We ran DFT (r2SCAN) on LaEu4O5 [I4/mmm] (remark: the magnetic order is undecided) and found that its net moment is 0.00 μB/formula unit.

When Pt4Co2Ge3 [Amm2] is calculated with DFT (PBEsol) (remark: another spin order may be lower), the net moment is 1.52 μB/formula unit.

When triclinic MnBi₈Sb₃S₁₆Br₄ [P1̄, No. 2] is calculated with r²SCAN+rVV10 (remark: the magnetic order is undecided), the net moment is 4.24 μB/formula unit.

We ran rVV10 on monoclinic MnCaCl₄ [P2/m, No. 10] (remark: other calculations of this phase find no net moment) and found that its net moment is 5.00 μB/formula unit.